Calculated properties

cubic SmZn (space group Pm$\bar{3}$m, cubic) was studied in PBEsol, quasi-harmonic to first order, at constant pressure, where its heat capacity at constant pressure at 300 K by PBEsol equals 51.2 J/(mol K).
tetragonal Tm$_4$RhHg$_3$ (space group P4/mmm, tetragonal) was studied in PBEsol, quasi-harmonic to first order, at constant pressure, with the electrons' part, if any, where its heat capacity at constant pressure at 300 K by PBEsol equals 206.4 J/(mol K).
Within PBEsol, quasi-harmonic to first order, at constant pressure, with the electrons' part, if any, hexagonal Ti$_2$Sn (space group P6$_3$/mmc, hexagonal) is found to have a heat capacity at constant pressure at 300 K by PBEsol of 72.6 J/(mol K).
Within PBEsol, quasi-harmonic to first order, at constant pressure, with the electrons' part, if any, orthorhombic MoGaB (space group Cmcm, orthorhombic) is found to have a heat capacity at constant pressure at 300 K by PBEsol of 61.8 J/(mol K).
rhombohedral Li$_2$BiSe$_2$Br (space group R3m, rhombohedral) was studied in PBEsol, quasi-harmonic to first order, at constant pressure, with the electrons' part, if any, where its heat capacity at constant pressure at 300 K by PBEsol equals 142.8 J/(mol K).
cubic holmium antimonide (HoSb) (space group Fm$\bar{3}$m, cubic) was studied in PBEsol, quasi-harmonic to first order, at constant pressure, with the electrons' part, if any, where its heat capacity at constant pressure at 300 K by PBEsol equals 49.4 J/(mol K).
Y2CuAg2 (space group I4/mmm) was studied in PBEsol, quasi-harmonic to first order, at constant pressure, with the electrons' part, if any, where its heat capacity at constant pressure at 300 K by PBEsol equals 127.0 J/(mol K).
monoclinic TiRh$_6$Ir$_3$ (space group C2/m, monoclinic) was studied in PBEsol, quasi-harmonic to first order, at constant pressure, with the electrons' part, if any, where its heat capacity at constant pressure at 300 K by PBEsol equals 247 J/(mol K).